First-principles data

tetragonal PdCoIn<sub>4</sub> (P4/mmm); DFT-r2SCAN; unit-cell volume 123.3 Å³; number of atoms in the cell 6; volume per atom 20.55 Å³
rhombohedral Bi<sub>2</sub>FeAlO<sub>6</sub> (R3); DFT-r2SCAN (remark: not the ground state); unit cell volume (hexagonal axes, 30 atoms) 355.1 Å³; volume per atom 11.84 Å³
orthorhombic Ag<sub>3</sub>VO<sub>4</sub> (Pnma); DFT-HSE06; cell volume (32 atoms) 505.6 Å³
triclinic Be<sub>2</sub>Br<sub>3</sub>I (P1); rVV10; cell volume V (6 atoms) 170.4 Å³; volume per atom 28.40 Å³
monoclinic Nd<sub>2</sub>SiO<sub>4</sub>S (P2/c); DFT-PBE; cell volume V 254.4 Å³; number of atoms in the cell 16
BaSrSiO4 (P21/m); DFT-r2SCAN; cell volume 222.9 Å³; number of atoms in the cell 14
GaAs; DFT-r2SCAN; volume of the unit cell 183.2 Å³; number of atoms in the cell 8
CoPd7 (Fm-3m); DFT-r2SCAN; volume of the conventional unit cell (32 atoms) 468.4 Å³
cubic PdSi (Pm-3m); DFT-PBEsol; unit-cell volume (2 atoms) 27.58 Å³; volume per atom 13.79 Å³
tetragonal Pt<sub>5</sub>Zn (P4/mmm); HSEsol; cell volume V (6 atoms) 86.92 Å³
orthorhombic Zr<sub>2</sub>Fe<sub>2</sub>Ir<sub>4</sub>CoNi<sub>3</sub>Ga<sub>4</sub> (Fmm2); PET-OMat-S (machine-learned potential); volume of the conventional unit cell 902.5 Å³; number of formula units Z 4; volume per atom 14.10 Å³
orthorhombic MgHg<sub>2</sub>Te<sub>3</sub> (Cmc2<sub>1</sub>); MACE-MPA-0 (machine-learned potential); cell volume V 869.9 Å³; number of atoms in the cell 24
tetragonal NbAlN (P4/nmm); DFT-r2SCAN; unit cell volume (6 atoms) 73.36 Å³
Cu2GaAlS4 (I-4); PET-OMAD-S+D3(BJ) (machine-learned potential); cell volume 282.1 Å³; number of atoms in the cell 16; volume per atom 17.63 Å³
tetragonal La<sub>2</sub>CuGaAl<sub>6</sub> (P4mm); LAK; conventional cell volume (10 atoms) 205.8 Å³
hexagonal MgAuGa (P-62m); DFT-r2SCAN; cell volume 159.1 Å³; number of atoms in the cell 9; volume per atom 17.68 Å³